DFT results

When trigonal NiRhZn in P3̄m1 is calculated with r2SCAN meta-GGA, the average QTAIM atomic volume of Ni is 11.3 Å^3, the average QTAIM atomic volume of Rh is 15.7 Å^3 and the average QTAIM atomic volume of Zn is 10.6 Å^3.

We ran r2SCAN meta-GGA on tetragonal Y₃MgPt₁₂ in P4/mmm and found that its average QTAIM atomic volume of Y is 12.1 Å^3, its average QTAIM atomic volume of Mg is 5.0 Å^3 and its average QTAIM atomic volume of Pt is 18.8 Å^3.

We ran r²SCAN+rVV10 on triclinic C₁₄H₂₄F₄N₄Ti in P1̄ and found that its average QTAIM atomic volume of N is 10.9 Å^3, its average QTAIM atomic volume of H is 6.1 Å^3, its average QTAIM atomic volume of Ti is 7.0 Å^3, its average QTAIM atomic volume of C is 9.3 Å^3 and its average QTAIM atomic volume of F is 15.6 Å^3.

We ran r2SCAN meta-GGA on monoclinic HfTi₂NiPd₃As₄ in Pm and found that its average QTAIM atomic volume of Hf is 13.4 Å^3, its average QTAIM atomic volume of Ti is 10.6 Å^3, its average QTAIM atomic volume of Ni is 12.9 Å^3, its average QTAIM atomic volume of Pd is 17.7 Å^3 and its average QTAIM atomic volume of As is 20.4 Å^3.

When monoclinic CdSb₂S₄ in C2/m is calculated with r²SCAN+rVV10, the average QTAIM atomic volume of Cd is 16.4 Å^3, the average QTAIM atomic volume of Sb is 23.8 Å^3 and the average QTAIM atomic volume of S is 28.3 Å^3.

We ran r2SCAN meta-GGA on tetragonal PdAu₂O₄ in P4/ncc and found that its average QTAIM atomic volume of Pd is 13.7 Å^3, its average QTAIM atomic volume of Au is 16.5 Å^3 and its average QTAIM atomic volume of O is 10.8 Å^3.

When monoclinic Ba₃Sr₂Ca₈ in C2/m is calculated with r2SCAN meta-GGA, the average QTAIM atomic volume of Ba is 47.8 Å^3, the average QTAIM atomic volume of Sr is 38.4 Å^3 and the average QTAIM atomic volume of Ca is 56.0 Å^3.

We ran r²SCAN+rVV10 on monoclinic Sr₆Bi₃P in P2₁/c and found that its average QTAIM atomic volume of Sr is 24.1 Å^3, its average QTAIM atomic volume of Bi is 68.9 Å^3 and its average QTAIM atomic volume of P is 47.1 Å^3.

We ran r2SCAN meta-GGA on rhombohedral SrCr₆S₈ in R3̄ and found that its average QTAIM atomic volume of Sr is 19.4 Å^3, its average QTAIM atomic volume of Cr is 10.7 Å^3 and its average QTAIM atomic volume of S is 25.0 Å^3.

When hexagonal VMoCo₆ in P6̄m2 is calculated with r2SCAN meta-GGA, the average QTAIM atomic volume of V is 9.1 Å^3, the average QTAIM atomic volume of Mo is 12.5 Å^3 and the average QTAIM atomic volume of Co is 11.1 Å^3.

We ran r2SCAN meta-GGA on monoclinic Ca₅CrN₅ in C2/m and found that its average QTAIM atomic volume of Ca is 15.5 Å^3, its average QTAIM atomic volume of Cr is 7.5 Å^3 and its average QTAIM atomic volume of N is 19.5 Å^3.

We ran r2SCAN meta-GGA on orthorhombic Ba₂Sc₂O₅ in Ima2 and found that its average QTAIM atomic volume of Ba is 23.6 Å^3, its average QTAIM atomic volume of Sc is 9.6 Å^3 and its average QTAIM atomic volume of O is 16.1 Å^3.

We ran r2SCAN meta-GGA on monoclinic MgPdZnGa₂ in P2₁/m and found that its average QTAIM atomic volume of Mg is 6.3 Å^3, its average QTAIM atomic volume of Pd is 22.4 Å^3, its average QTAIM atomic volume of Zn is 18.7 Å^3 and its average QTAIM atomic volume of Ga is 18.3 Å^3.

We ran r2SCAN meta-GGA on Pa2Ir6B in Fm-3m and found that its average QTAIM atomic volume of Pa is 16.6 Å^3, its average QTAIM atomic volume of Ir is 17.2 Å^3 and its average QTAIM atomic volume of B is 5.7 Å^3.

When monoclinic Ag₃SnI₂F₆ in C2/m is calculated with r2SCAN meta-GGA, the average QTAIM atomic volume of Ag is 19.9 Å^3, the average QTAIM atomic volume of Sn is 9.5 Å^3, the average QTAIM atomic volume of I is 35.9 Å^3 and the average QTAIM atomic volume of F is 15.7 Å^3.

We ran r2SCAN meta-GGA on K3Li2ZnF8 in C2/m and found that its average QTAIM atomic volume of K is 18.9 Å^3, its average QTAIM atomic volume of Li is 2.8 Å^3, its average QTAIM atomic volume of Zn is 8.4 Å^3 and its average QTAIM atomic volume of F is 15.7 Å^3.

When tetragonal Nb₂IrPd in P4/mmm is calculated with r2SCAN meta-GGA, the average QTAIM atomic volume of Nb is 13.5 Å^3, the average QTAIM atomic volume of Ir is 20.0 Å^3 and the average QTAIM atomic volume of Pd is 16.7 Å^3.

We ran r2SCAN meta-GGA on rhombohedral Fr₂TiTe₃O₁₂ in R3̄m and found that its average QTAIM atomic volume of Fr is 35.9 Å^3, its average QTAIM atomic volume of Ti is 6.8 Å^3, its average QTAIM atomic volume of Te is 8.4 Å^3 and its average QTAIM atomic volume of O is 13.6 Å^3.

We ran r2SCAN meta-GGA on orthorhombic BaMgH₃F in Cmcm and found that its average QTAIM atomic volume of Ba is 25.1 Å^3, its average QTAIM atomic volume of Mg is 5.3 Å^3, its average QTAIM atomic volume of H is 11.7 Å^3 and its average QTAIM atomic volume of F is 15.1 Å^3.

We ran r²SCAN+rVV10 on monoclinic AgAsBr₄ in C2/c and found that its average QTAIM atomic volume of Ag is 19.7 Å^3, its average QTAIM atomic volume of As is 16.7 Å^3 and its average QTAIM atomic volume of Br is 32.9 Å^3.

We ran r2SCAN meta-GGA on GdCu2ScO2Se2 in P4mm and found that its average QTAIM atomic volume of Gd is 15.0 Å^3, its average QTAIM atomic volume of Cu is 12.9 Å^3, its average QTAIM atomic volume of Sc is 10.0 Å^3, its average QTAIM atomic volume of O is 12.1 Å^3 and its average QTAIM atomic volume of Se is 25.6 Å^3.

When rhombohedral NaTlSr₂Br₆ in R3 is calculated with r²SCAN+rVV10, the average QTAIM atomic volume of Na is 10.1 Å^3, the average QTAIM atomic volume of Tl is 33.3 Å^3, the average QTAIM atomic volume of Sr is 19.7 Å^3 and the average QTAIM atomic volume of Br is 44.5 Å^3.

We ran r2SCAN meta-GGA on rhombohedral Ba₂Cu₆GaSi in R3̄m and found that its average QTAIM atomic volume of Ba is 26.5 Å^3, its average QTAIM atomic volume of Cu is 17.0 Å^3, its average QTAIM atomic volume of Ga is 21.3 Å^3 and its average QTAIM atomic volume of Si is 17.5 Å^3.

When tetragonal Ba₈Bi₄O₁₇ in I4mm is calculated with r2SCAN meta-GGA, the average QTAIM atomic volume of Ba is 25.5 Å^3, the average QTAIM atomic volume of Bi is 14.4 Å^3 and the average QTAIM atomic volume of O is 16.2 Å^3.